Q: What does DFT (PBE) give for PbSn2 in Fm-3m?
A: The mean atomic volume is 34.5 Å³ per atom.

Task: estimate the HSE06 hybrid DFT result for ZnIBr in P3m1.
Answer: theoretical E_g 0.90 eV